Calculated properties

| crystal | symmetry | theory | calculated minimum direct band gap [eV] |
|---|---|---|---|
| V4ZnCdO8 | I-4, no. 82 | r2SCAN+U | 1.32 |